DFT results

Crystal  Space group  Method  Result
ZnNiF6  R-3  r2SCAN+U  average partial charge on zinc by Bader partitioning 1.61 e; average partial charge on nickel by Bader partitioning 1.90 e; average partial charge on fluorine by Bader partitioning -0.59 e
cubic LaMgAgIn  #216  r2SCAN  La–Ag nearest-neighbor distance 3.19 angstrom; La–In nearest-neighbor distance 3.19 angstrom; Mg–Ag nearest-neighbor distance 3.19 angstrom